{"compound": "Mo24Si7P", "space_group": "#204", "system": "isolated P impurity", "method": "DFT-PBEsol", "dopant heat of solution ΔH_sol [eV]": -1.02, "dopant ΔH_sol at saturation [eV]": 0.66, "change in supercell volume induced by a single dopant atom [Å3]": -1.4, "solute-vacancy binding energy [eV]": 0.32}